DFT results

With AM05, we obtain for Mn₂PI (R3̄m) (remark: not the ground state) a net moment of 5.21 μB/formula unit.
Calculations on intermetallic Rh₄Ni (R3̄m) with DFT-HSE06 yield a net moment of 1.64 μB/formula unit.
With DFT-r2SCAN, we obtain for W3Pb (P4/nmm) a net moment of 0.00 μB/formula unit.
With r²SCAN+rVV10, we obtain for the mercury beryllium selenide HgBeSe₂ (P4₂/m) a net moment of 0.00 μB/formula unit.
Calculations on CaHf₆TiCo₆PtSb₇As (R3m) with DFT-r2SCAN yield a net moment of 0.00 μB/formula unit.
With HSEsol, we obtain for Y4FeZn3 (P4/mmm) (remark: doubtful: the cell isn't fully relaxed; another spin order may be lower) a net moment of 1.49 μB/formula unit.
Calculations on the barium strontium nickel oxide BaSrNiO₃ (Imm2) with DFT-PBEsol yield a net moment of 0.15 μB/formula unit.
With DFT-r2SCAN, we obtain for intermetallic VW₈ (I4/mmm) a net moment of 0.00 μB/formula unit.
Calculations on PdGaSn (F-43m) with r²SCAN+rVV10 yield a net moment of 0.00 μB/formula unit.
With HSE06+D3, we obtain for SnSe (R-3m) a net moment of 0.00 μB/formula unit.
Calculations on NbICl (F4̄3m) with HSE06+D3 yield a net moment of 0.00 μB/formula unit.
Calculations on the rhodium gallium arsenide Rh₂Ga₃As₄ (P4̄m2) with r²SCAN+rVV10 (remark: the magnetic order is undecided) yield a net moment of 0.56 μB/formula unit.
With DFT-r2SCAN, we obtain for Li5YS4 (P21/m) a net moment of 0.00 μB/formula unit.
With DFT (LDA), we obtain for intermetallic CrNiCo₄Al₂ (R3̄m) (remark: another spin order may be lower) a net moment of 4.92 μB/formula unit.
Calculations on Co6Ga4Sn3Ge (C2) with DFT-r2SCAN (remark: another spin order may be lower) yield a net moment of 3.24 μB/formula unit.
With DFT-r2SCAN, we obtain for K2TiSiO5 (P1) a net moment of 0.00 μB/formula unit.
With DFT-r2SCAN, we obtain for LiSi₃BO₈ (P1) a net moment of 0.00 μB/formula unit.
Calculations on NaTiO(PO₄) (C2/c) with DFT-r2SCAN yield a net moment of 0.00 μB/formula unit.
With DFT-PBEsol, we obtain for the magnesium lanthanum chromium oxide MgLa₂CrO₆ (R3̄) (remark: another spin order may be lower) a net moment of 2.0 μB/formula unit.
Calculations on MoRu3Co2 (P-6m2) with DFT-PBEsol (remark: another spin order may be lower) yield a net moment of 2.28 μB/formula unit.
Calculations on Ga4V2O11 (P21/c) with DFT-r2SCAN yield a net moment of 0.00 μB/formula unit.
Calculations on Sr₃MnAsF₅ (R3m) with r²SCAN+U yield a net moment of 0.00 μB/formula unit.
With HSE06+D3, we obtain for NbSe₂I₂ (P1̄) a net moment of 0.00 μB/formula unit.
Calculations on intermetallic VBeAl₂ (I4/mmm) with DFT-r2SCAN yield a net moment of 0.95 μB/formula unit.
With DFT-r2SCAN, we obtain for intermetallic ScNb₂Al₃ (Cmmm) a net moment of 0.00 μB/formula unit.
With HSE12, we obtain for the iron bismuth oxide FeBiO₄ (Cmmm) (remark: other calculations of this phase find no net moment) a net moment of 5.00 μB/formula unit.
With DFT-PBEsol, we obtain for Zr₂Ir₂FeNiAl₂ (P4̄m2) a net moment of 0.22 μB/formula unit.
With DFT-r2SCAN, we obtain for intermetallic Ti₂PtAl (P4/mmm) a net moment of 0.00 μB/formula unit.
Calculations on BaLaNi3O7 (Cm) with DFT-r2SCAN yield a net moment of 0.00 μB/formula unit.
With r²SCANh, we obtain for the nickel gallium fluoride NiGaF₆ (P1̄) a net moment of 1.00 μB/formula unit.
Calculations on Na3Mn2GeP (P4mm) with DFT-PBE yield a net moment of 0.00 μB/formula unit.
With DFT-r2SCAN, we obtain for the lithium strontium magnesium phosphide Li₅Sr₄Mg₁₁P₄ (P4/nmm) a net moment of 0.00 μB/formula unit.